Calculated properties

Compound; Symmetry; Case; Theory; Remark; Result
L12 Mn3Ge; -; isolated Pt solute atom; r2SCAN; it replaces Ge; "heat of solution at saturation 0.59 eV; change of volume 9.5 Å³ per solute atom; solute moment 0.2 μB"
orthorhombic Se1 Zr3; Pnma; isolated Mn solute atom; r2SCAN; it replaces Se; "heat of solution at saturation 0.75 eV; change of volume 4.2 Å³ per solute atom; solute moment 3.2 μB"
hexagonal Ge1 Pd1 Sc1; P-62m; isolated As solute atom; r2SCAN; it replaces Ge; "heat of solution at saturation 0.08 eV; change of volume -0.1 Å³ per solute atom"
cubic mercury(II) telluride (HgTe); F-43m; isolated Ag solute atom; r2SCAN+rVV10; it replaces Hg; "heat of solution at saturation 0.26 eV; change of volume -11.3 Å³ per solute atom"
Ru5Si3; Pbam; dilute P solute; r2SCAN; it replaces Si; "heat of solution at saturation -0.16 eV; change of volume -0.3 Å³ per solute atom"
rhombohedral B9 N1 Sc1; R-3m; dilute oxygen substituting for nitrogen; r2SCAN; -; "heat of solution at saturation 1.83 eV; change of volume -0.2 Å³ per solute atom"
orthorhombic Ag3Sn; -; isolated Se solute atom; r2SCAN; it replaces Sn; "heat of solution at saturation 0.92 eV; change of volume -0.7 Å³ per solute atom"
monoclinic Ca1 Pd1 Si1; P21/c; isolated Cu solute atom; r2SCAN; it replaces Pd; "heat of solution at saturation 0.35 eV; change of volume -1.7 Å³ per solute atom"